{"compound": "BiPt2Te3", "space_group": "#156", "method": "HSE06, intrinsic part, bands filled at 300 K", "spin Hall conductivity in HSE06 [ħ/e S/cm]": 262, "spin Hall conductivity in HSE06 with the spin along its own flow [ħ/e S/cm]": 284}